Y2Rh4IrB4 [Fmmm] / r²SCAN / formation energy relative to the convex hull 0.0 meV atom⁻¹ / cohesive energy of the solid 6.44 eV per atom / N(E_F) 0.30 per eV per atom / bare Sommerfeld coefficient 7.7 mJ/(mol K²) / ρ_calc 9.20 g cm⁻³ / formation energy with SOC -0.806 eV per atom
Au4Ge [P4/nbm] / r²SCAN / formation energy relative to the convex hull 84 meV atom⁻¹ / cohesive energy of the solid 3.43 eV per atom / N(E_F) 0.22 per eV per atom / bare Sommerfeld coefficient 2.60 mJ/(mol K²) / ρ_calc 15.33 g cm⁻³ / formation energy with SOC 0.085 eV per atom
Hf3Nb2B6 [Cmmm] / r²SCAN / formation energy relative to the convex hull 9 meV atom⁻¹ / cohesive energy of the solid 7.17 eV per atom / N(E_F) 0.25 per eV per atom / bare Sommerfeld coefficient 6.4 mJ/(mol K²) / ρ_calc 10.31 g cm⁻³ / formation energy with SOC -0.890 eV per atom
Sc6Zn5 [Immm] / r²SCAN / formation energy relative to the convex hull 92 meV atom⁻¹ / cohesive energy of the solid 3.15 eV per atom / N(E_F) 0.88 per eV per atom / bare Sommerfeld coefficient 22.8 mJ/(mol K²) / ρ_calc 4.59 g cm⁻³
LaEuPt2Ge4 [Amm2] / r²SCAN / formation energy relative to the convex hull 0.0 meV atom⁻¹ / cohesive energy of the solid 5.05 eV per atom / N(E_F) 0.54 per eV per atom / bare Sommerfeld coefficient 10.24 mJ/(mol K²) / ρ_calc 9.59 g cm⁻³ / formation energy with SOC -0.925 eV per atom
CaScSn6 [P4/mmm] / r²SCAN / formation energy relative to the convex hull 88 meV atom⁻¹ / cohesive energy of the solid 3.50 eV per atom / N(E_F) 0.40 per eV per atom / bare Sommerfeld coefficient 7.60 mJ/(mol K²) / ρ_calc 6.52 g cm⁻³ / formation energy with SOC -0.292 eV per atom
Sr2Co2Ge2C [C2/m] / r²SCAN / formation energy relative to the convex hull 88 meV atom⁻¹ / cohesive energy of the solid 4.38 eV per atom / N(E_F) 0.47 per eV per atom / bare Sommerfeld coefficient 7.70 mJ/(mol K²) / ρ_calc 5.62 g cm⁻³
CoNi2Pt3 [Cmmm] / r²SCAN / formation energy relative to the convex hull 5 meV atom⁻¹ / cohesive energy of the solid 5.31 eV per atom / N(E_F) 0.94 per eV per atom / bare Sommerfeld coefficient 13.32 mJ/(mol K²) / ρ_calc 15.98 g cm⁻³ / formation energy with SOC -0.126 eV per atom
YIr2Sn2 [P4/nmm] / r²SCAN / formation energy relative to the convex hull 84 meV atom⁻¹ / cohesive energy of the solid 5.56 eV per atom / N(E_F) 0.51 per eV per atom / bare Sommerfeld coefficient 5.95 mJ/(mol K²) / ρ_calc 11.26 g cm⁻³ / formation energy with SOC -0.564 eV per atom
BaMg2Pd [Cmcm] / r²SCAN / formation energy relative to the convex hull 0.0 meV atom⁻¹ / cohesive energy of the solid 2.82 eV per atom / N(E_F) 0.60 per eV per atom / bare Sommerfeld coefficient 5.64 mJ/(mol K²) / ρ_calc 4.43 g cm⁻³
Cs3P2 [C2/c] / r2SCAN+rVV10 / formation energy relative to the convex hull 0.0 meV atom⁻¹ / cohesive energy of the solid 2.41 eV per atom / N(E_F) 0.41 per eV per atom / bare Sommerfeld coefficient 4.80 mJ/(mol K²) / ρ_calc 4.10 g cm⁻³
NiPt3Ge4 [Pm] / r²SCAN / formation energy relative to the convex hull 5 meV atom⁻¹ / cohesive energy of the solid 5.07 eV per atom / N(E_F) 0.29 per eV per atom / bare Sommerfeld coefficient 5.52 mJ/(mol K²) / ρ_calc 12.37 g cm⁻³ / formation energy with SOC -0.396 eV per atom
InTi5S8 [C2/m] / r²SCAN / formation energy relative to the convex hull 21 meV atom⁻¹ / cohesive energy of the solid 5.03 eV per atom / N(E_F) 0.41 per eV per atom / bare Sommerfeld coefficient 13.4 mJ/(mol K²) / ρ_calc 3.85 g cm⁻³
Ca4SiSb [P4/mmm] / r²SCAN / formation energy relative to the convex hull 22 meV atom⁻¹ / cohesive energy of the solid 3.37 eV per atom / N(E_F) 0.44 per eV per atom / bare Sommerfeld coefficient 6.24 mJ/(mol K²) / ρ_calc 2.69 g cm⁻³ / formation energy with SOC -0.781 eV per atom
AlTi4S8 [F-43m] / r²SCAN / formation energy relative to the convex hull 0.0 meV atom⁻¹ / cohesive energy of the solid 5.07 eV per atom / N(E_F) 0.19 per eV per atom / bare Sommerfeld coefficient 5.7 mJ/(mol K²) / ρ_calc 3.16 g cm⁻³
Y2Ni4RhSi3 [P-4m2] / r²SCAN / formation energy relative to the convex hull 100 meV atom⁻¹ / cohesive energy of the solid 5.37 eV per atom / N(E_F) 0.76 per eV per atom / bare Sommerfeld coefficient 17.9 mJ/(mol K²) / ρ_calc 6.66 g cm⁻³
Tl3Mn2VSe6 [C2/m] / r²SCAN / formation energy relative to the convex hull 39 meV atom⁻¹ / cohesive energy of the solid 3.43 eV per atom / N(E_F) 0.37 per eV per atom / bare Sommerfeld coefficient 10.6 mJ/(mol K²) / ρ_calc 7.26 g cm⁻³ / formation energy with SOC -0.682 eV per atom
CaSnSb2 [I4/mcm] / r2SCAN+rVV10 / formation energy relative to the convex hull 37 meV atom⁻¹ / cohesive energy of the solid 3.35 eV per atom / N(E_F) 0.21 per eV per atom / bare Sommerfeld coefficient 1.96 mJ/(mol K²) / ρ_calc 5.78 g cm⁻³ / formation energy with SOC -0.528 eV per atom
Na6PtGe2 [R-3m] / r²SCAN / formation energy relative to the convex hull 14 meV atom⁻¹ / cohesive energy of the solid 2.45 eV per atom / N(E_F) 0.20 per eV per atom / bare Sommerfeld coefficient 4.14 mJ/(mol K²) / ρ_calc 3.67 g cm⁻³ / formation energy with SOC -0.232 eV per atom
Y3Mg3CuSi2 [P-62m] / r²SCAN / formation energy relative to the convex hull 0.0 meV atom⁻¹ / cohesive energy of the solid 3.98 eV per atom / N(E_F) 0.21 per eV per atom / bare Sommerfeld coefficient 4.50 mJ/(mol K²) / ρ_calc 3.99 g cm⁻³
Ni3Pt2 [Fdd2] / r²SCAN / formation energy relative to the convex hull 98 meV atom⁻¹ / cohesive energy of the solid 5.08 eV per atom / N(E_F) 1.16 per eV per atom / bare Sommerfeld coefficient 13.65 mJ/(mol K²) / ρ_calc 14.74 g cm⁻³ / formation energy with SOC -0.011 eV per atom
Ca3Fe2O7 [Cmc21] / r2SCAN+U / formation energy relative to the convex hull 0.0 meV atom⁻¹ / N(E_F) 0.10 per eV per atom / bare Sommerfeld coefficient 2.8 mJ/(mol K²) / ρ_calc 4.16 g cm⁻³
Sc3ZrCo [C2/m] / r²SCAN / formation energy relative to the convex hull 103 meV atom⁻¹ / cohesive energy of the solid 4.54 eV per atom / N(E_F) 1.00 per eV per atom / bare Sommerfeld coefficient 11.75 mJ/(mol K²) / ρ_calc 4.31 g cm⁻³
Ba2Ta15O32 [R-3] / r²SCAN / formation energy relative to the convex hull 0.0 meV atom⁻¹ / cohesive energy of the solid 7.39 eV per atom / N(E_F) 0.20 per eV per atom / bare Sommerfeld coefficient 23.5 mJ/(mol K²) / ρ_calc 9.30 g cm⁻³ / formation energy with SOC -3.009 eV per atom
Mg3ZrCo8 [P3m1] / r²SCAN / formation energy relative to the convex hull 11 meV atom⁻¹ / cohesive energy of the solid 4.12 eV per atom / N(E_F) 0.78 per eV per atom / bare Sommerfeld coefficient 22.2 mJ/(mol K²) / ρ_calc 6.57 g cm⁻³
Hg2NbBr5 [I4mm] / r2SCAN+rVV10 / formation energy relative to the convex hull 118 meV atom⁻¹ / cohesive energy of the solid 2.64 eV per atom / N(E_F) 0.22 per eV per atom / bare Sommerfeld coefficient 4.08 mJ/(mol K²) / ρ_calc 5.78 g cm⁻³ / formation energy with SOC -0.665 eV per atom
PtInGa [Pnma] / r²SCAN / formation energy relative to the convex hull 38 meV atom⁻¹ / cohesive energy of the solid 4.22 eV per atom / N(E_F) 0.38 per eV per atom / bare Sommerfeld coefficient 2.67 mJ/(mol K²) / ρ_calc 10.66 g cm⁻³ / formation energy with SOC -0.567 eV per atom
SrAuSn [C2/m] / r²SCAN / formation energy relative to the convex hull 66 meV atom⁻¹ / cohesive energy of the solid 3.57 eV per atom / N(E_F) 0.39 per eV per atom / bare Sommerfeld coefficient 2.76 mJ/(mol K²) / ρ_calc 8.39 g cm⁻³ / formation energy with SOC -0.758 eV per atom
NbPtBe [Pnma] / r²SCAN / formation energy relative to the convex hull 0.0 meV atom⁻¹ / cohesive energy of the solid 5.97 eV per atom / N(E_F) 0.62 per eV per atom / bare Sommerfeld coefficient 4.35 mJ/(mol K²) / ρ_calc 12.09 g cm⁻³ / formation energy with SOC -0.670 eV per atom
Sc4Ag3Zn2 [C2/m] / r²SCAN / formation energy relative to the convex hull 92 meV atom⁻¹ / cohesive energy of the solid 3.32 eV per atom / N(E_F) 0.61 per eV per atom / bare Sommerfeld coefficient 13.05 mJ/(mol K²) / ρ_calc 6.18 g cm⁻³
Zr2Co3Ga5 [Ibam] / r²SCAN / formation energy relative to the convex hull 51 meV atom⁻¹ / cohesive energy of the solid 4.37 eV per atom / N(E_F) 0.31 per eV per atom / bare Sommerfeld coefficient 7.3 mJ/(mol K²) / ρ_calc 7.85 g cm⁻³
CaPtGa2Al [Imm2] / r²SCAN / formation energy relative to the convex hull 58 meV atom⁻¹ / cohesive energy of the solid 4.18 eV per atom / N(E_F) 0.36 per eV per atom / bare Sommerfeld coefficient 4.20 mJ/(mol K²) / ρ_calc 6.95 g cm⁻³ / formation energy with SOC -0.763 eV per atom